First-principles data

DFT-PBEsol gives Ba2Ag3HgGa6 [P-6m2] a unit-cell volume of 255.8 Å³ and a number of atoms in the cell of 12.
DFT-r2SCAN predicts that Co2IrNi3Ga2 [P-4m2] has a unit-cell volume (8 atoms) of 94.40 Å³.